Simulation summary

With r2SCAN+U, we obtain for YFeO4 (I41/amd) a shear modulus of 43.8 GPa, a Young's modulus of 118 GPa, a Poisson ratio of 0.34, a density of 4.38 g/cm³, a hydrostatic bulk modulus of 120 GPa and a universal anisotropy index of 3.3.
Calculations on PrVGe3 (P63/mmc) with DFT (r2SCAN) yield a shear modulus of 65.3 GPa, a Young's modulus of 159 GPa, a Poisson ratio of 0.22, a density of 7.00 g/cm³, a hydrostatic bulk modulus of 91.3 GPa and a universal anisotropy index of 0.07.
Calculations on La4AsNSe2 (P2/m, monoclinic) with r2SCAN+rVV10 yield a shear modulus of 44.8 GPa, a Young's modulus of 114 GPa, a Poisson ratio of 0.27, a density of 6.42 g/cm³, a hydrostatic bulk modulus of 82.4 GPa and a universal anisotropy index of 0.98.
Calculations on BaSi6N8 (Imm2) with DFT (r2SCAN) yield a shear modulus of 115 GPa and a Young's modulus of 282 GPa.
With r2SCAN+U, we obtain for LuVO3 perovskite a shear modulus of 95 GPa and a Young's modulus of 248 GPa.
With r2SCAN+U, we obtain for Mg30NiVO32 (magnesium nickel vanadium oxide) (P4/mmm, tetragonal) a shear modulus of 133 GPa, a Young's modulus of 317 GPa, a Poisson ratio of 0.19, a density of 3.76 g/cm³, a hydrostatic bulk modulus of 169 GPa and a universal anisotropy index of 0.11.
Calculations on KP3I4 (P-1) with r2SCAN+rVV10 yield a shear modulus of 6 GPa and a Young's modulus of 15 GPa.
Calculations on VW2B6 (vanadium tungsten boride) (R-3m, rhombohedral) with DFT (r2SCAN) yield a shear modulus of 243 GPa and a Young's modulus of 582 GPa.
Calculations on ZrFeNiSi2 (zirconium iron nickel silicide) (I-4m2, tetragonal) with DFT (r2SCAN) yield a shear modulus of 98.8 GPa, a Young's modulus of 248 GPa, a Poisson ratio of 0.25, a density of 6.35 g/cm³, a hydrostatic bulk modulus of 166 GPa and a universal anisotropy index of 0.13.
Calculations on ordered GeTe0.2Se0.8 (C2/m, monoclinic) with r2SCAN+rVV10 yield a shear modulus of 48 GPa and a Young's modulus of 113 GPa.
Calculations on C12H18Cd3N12O2S4 (P-1) with r2SCAN+rVV10 yield a shear modulus of 8.3 GPa, a Young's modulus of 20.8 GPa, a Poisson ratio of 0.25, a density of 2.41 g/cm³, a hydrostatic bulk modulus of 12.3 GPa and a universal anisotropy index of 6.7.